DFT results

Crystal, Symmetry, Method, Result
cubic LiPd₇, "Fm-3m, no. 225", HSE, volume of the unit cell (32 atoms) 467.3 Å³; volume per atom 14.60 Å³
L12 Ir₃V, -, SCAN, volume of the unit cell 53.10 Å³; number of formula units Z 1
orthorhombic CuPd₁₄Si, "Amm2, no. 38", r²SCAN, unit cell volume 468.5 Å³; number of atoms in the cell 32
orthorhombic Ag₃Al₂Cu₃, "Pmm2, no. 25", LDA, cell volume V (8 atoms) 110.1 Å³; volume per atom 13.76 Å³